First-principles data

| Formula | Symmetry | Method | Result |
|---|---|---|---|
| Ni4SiGeO8 | No. 216 | GGA-PBE | unit cell volume (56 atoms) 556.1 Å³; volume per atom 9.930 Å³ |
| Pb3WO6 | No. 14 | r²SCAN | conventional cell volume 307.0 Å³; number of atoms in the cell 20 |
| Zr2PtSi2 | No. 71 | HSE12 | unit cell volume 167.5 Å³; number of atoms in the cell 10 |
| Co2PtCu | No. 47 | r²SCAN | volume of the conventional unit cell (4 atoms) 49.59 Å³ |
| HfRuC | No. 189 | r²SCAN | unit cell volume (9 atoms) 111.5 Å³; volume per atom 12.39 Å³ |
| CoFePdNi5 | No. 123 | AM05 | unit cell volume 88.55 Å³; number of formula units Z 1 |
| Cd3S2Te | P3m1 | PET-OMat-S+D3(BJ) (machine-learned potential) | cell volume 168.8 Å³; number of formula units Z 1 |
| La2Sn2O5 | No. 13 | r2SCAN+rVV10 | cell volume 329.2 Å³; number of formula units Z 2; volume per atom 18.29 Å³ |
| Mo2SSeTe2 | No. 156 | r2SCAN+D3(BJ) | unit cell volume 132.8 Å³; number of formula units Z 1 |
| K2LiMgCl5 | Cmc21 | r2SCAN+rVV10 | cell volume (36 atoms) 869.8 Å³ |
| InGaMgO4 | No. 160 | LDA | volume of the conventional unit cell (hexagonal axes) 241.4 Å³; number of atoms in the cell 21 |
| SrScF5 | No. 129 | r2SCAN+rVV10 | unit cell volume 179.1 Å³; number of atoms in the cell 14 |
| TlAlS2 | No. 140 | r2SCAN+rVV10 | unit cell volume 371.8 Å³; number of formula units Z 4; volume per atom 23.24 Å³ |
| HfRuTiSi2 | No. 119 | HISS | unit cell volume 154.8 Å³; number of atoms in the cell 10 |
| Li3Au5 | No. 65 | r²SCAN | volume of the unit cell (16 atoms) 250.7 Å³ |
| Sr4La5C18 | No. 123 | r²SCAN | volume of the conventional unit cell (Z = 2) 955.8 Å³ |